{"compound": "VB(010) (Cmcm) grown on Rb2CaH4(001) (I4/mmm)", "method": "r2SCAN+rVV10", "remark": "this method failed a lab check: work of separation", "interfacial work of separation [J/m²]": 0.79}
{"compound": "La2RhAu3", "space_group": "Pmm2", "method": "r2SCAN", "plasma frequency ω_p [eV]": 3.20, "Fermi-surface rms average of v_F [×10⁵ m/s]": 4.11, "interconnect figure of merit ρλ [×10⁻¹⁶ Ω m²]": 21.5, "ħω_p,min [eV]": 2.56, "maximum Drude plasma frequency [eV]": 3.77, "ρ × λ (best axis) [×10⁻¹⁶ Ω m²]": 14.8}
{"compound": "Ba3Sn2P4", "space_group": "P2_1/c", "method": "r2SCAN+rVV10", "B/G ratio": 1.64, "speed of longitudinal sound waves [km s⁻¹]": 4.10, "shear sound velocity [km s⁻¹]": 2.38, "mean sound speed [km s⁻¹]": 2.64, "Debye temperature [K]": 251, "minimum lattice thermal conductivity κ_min [W m⁻¹ K⁻¹]": 0.50}
{"compound": "SrRe2O8", "space_group": "P-3m1", "method": "r2SCAN+rVV10", "monolayer EA [eV]": 4.24, "overall nucleus-to-nucleus thickness of the 2D sheet [Å]": 7.13, "layer strain upon isolation from the bulk [%]": -1.0, "interlayer d-spacing of the bulk [Å]": 4.84, "closest interlayer contact distance [Å]": 3.08}
{"compound": "Ca2BiTaO6", "space_group": "R-3", "method": "r2SCAN", "conduction-band effective mass [m0]": 0.94}
{"compound": "Ba2Ca2SbAsO", "space_group": "I4mm", "system": "at 600 K", "method": "r2SCAN+rVV10", "cubic anharmonic force as a percentage of the harmonic force at classical thermal displacements": 23, "four-phonon share of heat-carrying phonon scattering in per cent": 15, "coherences' conductivity κ_C as a percentage of total lattice thermal conductivity": 10}
{"compound": "MgB2O4", "space_group": "C2/c", "experiment": "MgB2O4 (phase not stated): refractive index = 1.66 (at 589 nm, greatest principal value)", "method": "HSE06+BSE", "E_b (lowest direct exciton) [eV]": 0.821, "lowest bright exciton energy [eV]": 8.174, "refractive index at λ = 589 nm from the Bethe–Salpeter equation": 1.741}
{"compound": "Sr2Al2SiO7", "space_group": "P2_1", "method": "a fit to the RPA's screening (on r2SCAN's bands)", "range-separation parameter [Å⁻¹]": 1.39}
{"compound": "Nb4Sn2CN", "space_group": "P-3m1", "method": "r2SCAN", "formation energy [eV atom⁻¹]": -0.56}
{"compound": "La2TiPd4Sb3", "space_group": "P-4m2", "method": "r2SCAN", "Ti quadrupolar coupling constant C_Q (absolute value) [MHz]": 3.47, "position of the highest-frequency peak in the titanium NQR spectrum [MHz]": 0.744}
{"compound": "TiSTe", "space_group": "C2/m", "method": "HSE06", "remark": "doubtful: it includes the strain energy of another functional's geometry", "formation energy [eV atom⁻¹]": -1.14}
{"compound": "Ni3Sn7", "space_group": "Im-3m", "method": "PBEsol with the coupling to phonons", "Sommerfeld coefficient [mJ/(mol K²)]": 21.94}
{"compound": "CrIrI6", "space_group": "C2", "method": "r2SCAN+U+rVV10", "magnitude of m_s(Cr) with SOC [Bohr magnetons]": 3.18, "net spin moment μ_S from a spin-orbit calculation [μB per formula unit]": 3.02}
{"compound": "Sr4FeSbO8", "space_group": "Cmmm", "method": "r2SCAN+U", "modulus of rigidity (G) [GPa]": 67.1, "modulus of elasticity [GPa]": 171, "Poisson's ratio ν": 0.27, "crystal density [g/cm^3]": 5.51, "K [GPa]": 122, "universal anisotropy factor A_U": 0.10}
{"compound": "wolframite-type MnMoO4", "system": "on the lattice of MgMoO4", "method": "PBEsol+DMFT", "calculated energy gap [eV]": 1.88}
{"compound": "Rb4LaCe3S8", "space_group": "R-3m", "method": "r2SCAN+rVV10", "conduction-band effective mass [m0]": 2.80}